According to r2SCAN+D3(BJ), C4H6 (C2/m) (remark: doubtful) has a cell volume V of 173.9 Å³ and a number of atoms in the cell of 20.